Calculations on Ba2SrAs2 (P-3m1) with DFT (PBE) yield a volume of the conventional unit cell of 184.4 Å³ and a number of formula units Z of 1.